Computed values

crystal & space group & method & remark & result \\
\hline
U3Sb4 & I-43d & PBEsol & - & magnetic moment 5.98 μB/formula unit \\
YP3O9 & C2221 & r2SCAN & - & net moment 0.00 μB/formula unit \\
La2MnCdAs2O2 & P-4m2 & r2SCAN & - & magnetic moment 0.00 μB/formula unit \\
niobium monoxide & Pm-3m & r2SCAN+rVV10 & - & magnetic moment 0.00 μB/formula unit \\
Sr3CrTi2O9 & P-3m1 & r2SCAN & - & total spin moment 0.00 μB/formula unit \\
Y3Al & Pm-3m & PBEsol & - & net moment 0.00 μB/formula unit \\
CaZnAsF & R-3m & r2SCAN & - & net magnetic moment 0.00 μB/formula unit \\
CdNiCl4 & C2/m & LDA & other calculations of this phase find no net moment & magnetic moment per formula unit 2.00 μB \\